Task: estimate the r2SCAN result for PbZrO4 (space group I41/a).
Answer: average volume per atom 12.2 Å³/atom

Task: estimate the r2SCAN result for La3LuO (space group #221).
Answer: average volume per atom 27.6 Å³/atom

Task: estimate the r2SCAN result for LiRu2Ir (space group P3m1).
Answer: average volume per atom 13.8 Å³/atom

Q: What does PET-OMAD-S (machine-learned potential) give for CdZnSSe (space group #156) (-3% biaxial strain in the (0001) plane)?
A: The average volume per atom is 22.5 Å³/atom.

Q: What does PET-OMAD-S (machine-learned potential) give for LiHF2 (space group R-3m)?
A: The average volume per atom is 8.5 Å³/atom.

Task: estimate the PBE result for TcBe2 (space group #227).
Answer: average volume per atom 9.8 Å³/atom

Task: estimate the PBE result for LuFe2P2 (space group #139).
Answer: average volume per atom 13.4 Å³/atom

Q: What does WC give for NiRuAl2 (space group #225)?
A: The average volume per atom is 12.6 Å³/atom.